Simulation summary

GaYO3 [R32] was studied in GGA-PBE, where its unit cell volume (hexagonal axes) equals 372.1 Å³ and its number of formula units Z equals 6.
ZnCdO2 [P3m1] was studied in HSE06, where its unit cell volume equals 56.16 Å³ and its number of formula units Z equals 1.
Within r2SCAN+rVV10, HfSHBr [R3m] is found to have a cell volume (hexagonal axes) of 212.2 Å³, a number of atoms in the cell of 12 and a volume per atom of 17.68 Å³.
Within GGA-PBEsol, MgSiN2 [P3m1] is found to have a unit cell volume (4 atoms) of 43.47 Å³ and a volume per atom of 10.87 Å³.
Within r²SCAN, Ba2SbNbO6 [Amm2] is found to have a unit cell volume (Z = 2) of 302.1 Å³.
Cu5Mg3 [Amm2] was studied in GGA-PBEsol, where its unit cell volume (Z = 2) equals 225.3 Å³.
Within WC, BiTiLa2O6 [P4/mmm] is found to have a unit cell volume of 147.4 Å³ and a number of formula units Z of 1.
Within r²SCAN, MgGd3O [R-3m] is found to have a unit cell volume (hexagonal axes, 15 atoms) of 349.2 Å³ and a volume per atom of 23.28 Å³.
Within rVV10, HfPt2Se6 [R-3] is found to have a cell volume V (hexagonal axes, Z = 3) of 643.9 Å³ and a volume per atom of 23.85 Å³.
Within PET-OMat-S (machine-learned potential), CrNb2TiN4 [R3m] is found to have a unit cell volume (hexagonal axes, Z = 3) of 242.0 Å³.
C14H28CoN2O12 [P-1] was studied in r2SCAN+U+rVV10, where its volume of the conventional unit cell (Z = 1) equals 487.9 Å³ and its volume per atom equals 8.560 Å³.
Ca3In2Al [P4/mmm] was studied in r²SCAN, where its cell volume V equals 164.1 Å³ and its number of atoms in the cell equals 6.
W2TlNaRb2O8 [P-3m1] was studied in HSE06, where its cell volume V equals 266.7 Å³, its number of atoms in the cell equals 14 and its volume per atom equals 19.05 Å³.
Au5Hf [Cmmm] was studied in r²SCAN, where its volume of the unit cell (Z = 2) equals 216.6 Å³.
Within r²SCAN, NiCa2P2 [C2/m] is found to have a unit cell volume (20 atoms) of 391.8 Å³ and a volume per atom of 19.59 Å³.
Within r2SCAN+SOC, Au3CaB [P-6m2] is found to have a cell volume of 88.60 Å³, a number of atoms in the cell of 5 and a volume per atom of 17.72 Å³.
MoIr3 [P63/mmc] was studied in r²SCAN, where its unit cell volume (Z = 2) equals 115.7 Å³ and its volume per atom equals 14.46 Å³.
SrRhO3 [Imma] was studied in GGA-PBEsol, where its cell volume V (20 atoms) equals 238.5 Å³ and its volume per atom equals 11.93 Å³.
Within vdW-DF-cx, Sc2N [P-3m1] is found to have a conventional cell volume (3 atoms) of 47.65 Å³.
Within r2SCAN+rVV10, In2Ge2Te5 [R-3m] is found to have a cell volume (hexagonal axes) of 864.0 Å³, a number of atoms in the cell of 27 and a volume per atom of 32.00 Å³.
ZnSnCl6 [P3] was studied in PET-MAD-S 1.6+D3(BJ) (machine-learned potential), where its volume of the unit cell (24 atoms) equals 561.6 Å³.
SbBO4 [Cmcm] was studied in r²SCAN, where its conventional cell volume (24 atoms) equals 239.0 Å³.
GaCdSbTe [R3m] was studied in PET-OMAD-S (machine-learned potential), where its unit-cell volume (hexagonal axes) equals 375.0 Å³, its number of formula units Z equals 3 and its volume per atom equals 31.25 Å³.
Pb3Si4C2Ge5 [R3m] was studied in r²SCAN, where its unit cell volume (hexagonal axes, Z = 3) equals 921.0 Å³.
Within rigid-ion Morse (force field), SrBa4O5 [I4/m] is found to have a unit cell volume of 400.9 Å³ and a number of formula units Z of 2.
Within r²SCAN, AcYSe2 [R-3m] is found to have a cell volume V (hexagonal axes) of 330.5 Å³ and a number of atoms in the cell of 12.
Within GGA-PBEsol, NaSb [P21/c] is found to have a unit-cell volume of 465.8 Å³, a number of formula units Z of 8 and a volume per atom of 29.11 Å³.
Within vdW-DF-C09, Hf2SnSrO6 [P4/mmm] is found to have a unit-cell volume (Z = 1) of 138.7 Å³.
Within GGA-PBE, FeCr10Sb6 [P-31m] is found to have a unit cell volume (17 atoms) of 296.6 Å³.
Within r²SCAN, Ir4AcLu3 [P4/mmm] is found to have a unit cell volume (Z = 1) of 160.6 Å³.
AuPtSc2 [Fm-3m] was studied in r²SCAN, where its volume of the unit cell (16 atoms) equals 296.2 Å³.
NiSi [Immm] was studied in HSE06 (remark: doubtful: it relaxed to a cell whose proportions differ from the given one's by over 8%), where its volume of the conventional unit cell (8 atoms) equals 95.73 Å³.